formula & space group & case & method & remark & result \\
\hline
amorphous Ta50N30Si20 & - & - & r2SCAN & a learned potential made the glass & material density 12.0 g/cc \\
MgPa₃O₈ (magnesium protactinium oxide) & Pm3̄m & - & HSE06 & - & D_calc 9.33 g/cc; energy relative to competing phases 10 meV per atom \\
Ca₂MoRuO₆ (calcium molybdenum ruthenium oxide) & C2/m & - & r2SCAN & - & D_calc 5.536 g/cc; nearest-neighbor distance averaged over all atoms 2.062 Å; a 10.21 Å; lattice parameter b 2.961 Å; c lattice constant 7.402 Å; β (conventional cell) 90.27 deg \\
ScHf₂N₃ (scandium hafnium nitride) & P3̄m1 & - & r2SCAN & - & D_calc 10.68 g/cc; energy relative to competing phases 11 meV per atom; cohesion energy 7.22 eV/atom; total DOS at the Fermi energy 0.24 per eV per atom \\
ordered Hf₀.₅Zr₁.₅N & Amm2 & - & r2SCAN & - & D_calc 8.34 g/cc; energy relative to competing phases 3 meV per atom; cohesion energy 6.88 eV/atom; total DOS at the Fermi energy 0.42 per eV per atom \\
O5 P1 Sb1 & C2/c & - & r2SCAN+rVV10 & - & D_calc 4.49 g/cc; energy relative to competing phases -106 meV per atom; cohesion energy 4.93 eV/atom \\
MoCu3 & Pbcm & - & r2SCAN & - & D_calc 9.41 g/cc; energy relative to competing phases 54 meV per atom; cohesion energy 4.27 eV/atom; total DOS at the Fermi energy 0.43 per eV per atom \\
Ti₂MoAs₅ (titanium molybdenum arsenide) & P6̄m2 & - & r2SCAN+rVV10 & - & D_calc 6.10 g/cc; energy relative to competing phases 193 meV per atom; cohesion energy 4.37 eV/atom; total DOS at the Fermi energy 0.47 per eV per atom \\
amorphous 56.2Ta₂O₅-43.8WO₃ (mol%) & - & - & r2SCAN+rVV10 & a learned potential made the glass & material density 6.76 g/cc \\
Co₂Au₂O₅ (cobalt gold oxide) & P3̄m1 & - & r2SCAN+U & - & D_calc 8.81 g/cc; energy relative to competing phases 91 meV per atom; total DOS at the Fermi energy 0.10 per eV per atom \\
Ca1 Mn1 O8 Se2 & C2/m & - & HSE06 & - & D_calc 3.652 g/cc; nearest-neighbor distance averaged over all atoms 1.729 Å; a 8.522 Å; lattice parameter b 5.595 Å; c lattice constant 7.269 Å; β (conventional cell) 91.32 deg \\
Hf3N2Te & P63/mmc & - & r2SCAN & - & D_calc 12.78 g/cc; energy relative to competing phases 273 meV per atom; cohesion energy 6.44 eV/atom; total DOS at the Fermi energy 0.21 per eV per atom \\
ordered Hg₀.₅Zn₀.₅O & I4̄2d & - & r2SCAN & - & D_calc 8.61 g/cc \\
BaAs2 & Pc & - & r2SCAN & - & D_calc 5.27 g/cc; energy relative to competing phases -1 meV per atom; cohesion energy 3.56 eV/atom \\
As1 In1 O4 & Cmcm & spin-unpolarized & r2SCAN+rVV10 & - & D_calc 5.46 g/cc; cohesion energy 4.49 eV/atom \\
ordered In₀.₅Ga₀.₅Pb & P2/c & - & r2SCAN & - & D_calc 9.14 g/cc; total DOS at the Fermi energy 0.44 per eV per atom \\
CdSnI₄ (cadmium tin iodide) & P3̄m1 & - & r2SCAN+rVV10 & - & D_calc 5.37 g/cc; energy relative to competing phases 7 meV per atom; cohesion energy 2.38 eV/atom \\
PuSi₃ (plutonium silicide) & P4/mmm & - & PBEsol & - & D_calc 8.668 g/cc; nearest-neighbor distance averaged over all atoms 2.801 Å; a 4.011 Å; c lattice constant 3.909 Å; average nearest-neighbor distance at the 12-coordinate Si site 2.812 Å \\
Cu₅AlO₄ (copper aluminum oxide) & R3̄m & - & r2SCAN & - & D_calc 6.00 g/cc; energy relative to competing phases 80 meV per atom; cohesion energy 4.59 eV/atom \\
In₃NbTe₂ (indium niobium telluride) & I4/mmm & - & PBEsol & - & D_calc 7.074 g/cc; nearest-neighbor distance averaged over all atoms 2.894 Å; a 3.928 Å; c lattice constant 21.08 Å; average nearest-neighbor distance at the 6-coordinate Nb site 2.804 Å \\
amorphous Zr₀.₈₆Sc₀.₀₈Hf₀.₀₆O₁.₆₀₁N₀.₂₃₉ & - & - & r2SCAN+rVV10 & a learned potential made the glass & material density 5.696 g/cc; elastic modulus 134.874 GPa; cation coordination number (mean) 6.289; mean bond distance 2.134 Å; formation energy E_f -3.390 eV/atom \\
YAl3Ge3 & P63/mmc & - & r2SCAN & - & D_calc 4.22 g/cc; energy relative to competing phases 31 meV per atom; cohesion energy 4.11 eV/atom; total DOS at the Fermi energy 0.12 per eV per atom \\
Cd₅Pb₂Se₇ (cadmium lead selenide) & R3m & - & r2SCAN & - & D_calc 5.735 g/cc; nearest-neighbor distance averaged over all atoms 2.696 Å; a 4.368 Å; c lattice constant 80.39 Å; average nearest-neighbor distance at the 4-coordinate Pb site 2.955 Å \\
O8 Ra2 Si2 Zr1 & P4bm & - & r2SCAN & - & D_calc 5.83 g/cc; energy relative to competing phases 3 meV per atom; cohesion energy 6.41 eV/atom \\